DFT results

* CuPbSc in P-62m, biaxial ε_∥ = +1.6%, (10-10) plane: PBEsol volume 20 Å³ per atom
* Ca2O4V in I4/mmm: PBEsol+DMFT maximum long-time d-shell magnetic moment in the paramagnetic phase 0.624 μ_B, largest equal-time local magnetic moment of any d shell 1.571 μ_B, mass enhancement m*/m 1.999